Simulation summary

tetragonal Bi$_{4}$Ge$_{3}$O$_{12}$ (I4/mmm) was studied in r2SCAN+D3(BJ), where its volume of the unit cell (38 atoms) equals 449.7 Å³ and its volume per atom equals 11.84 Å³. TlAsTeO6 (P312) was studied in DFT (r2SCAN), where its volume of the unit cell equals 139.4 Å³ and its number of formula units Z equals 1. tetragonal Ca$_{4}$Ti$_{3}$O$_{10}$ (I4/mmm) was studied in mBEEF, where its unit cell volume (34 atoms) equals 406.4 Å³ and its volume per atom equals 11.95 Å³. Within DFT-PBEsol, LaLuS3 (C2/m) is found to have a cell volume of 473.6 Å³ and a number of formula units Z of 4. Within vdW-DF3-opt1, Ti4PbSn (P-6m2) is found to have a unit-cell volume (6 atoms) of 109.4 Å³. trigonal MgZn$_{5}$O$_{6}$ (P3m1) was studied in MACE-MPA-0 (machine-learned potential), where its volume of the unit cell equals 148.5 Å³, its number of atoms in the cell equals 12 and its volume per atom equals 12.37 Å³. A7 Sb was studied in MACE-MPA-0 (machine-learned potential) (remark: doubtful: it relaxed to a cell whose proportions differ from the given one's by over 8%), where its unit cell volume (hexagonal axes) equals 194.2 Å³ and its number of atoms in the cell equals 6. InGaAsSb (P3m1) was studied in optB88-vdW, where its unit-cell volume equals 118.6 Å³, its number of formula units Z equals 1 and its volume per atom equals 29.66 Å³.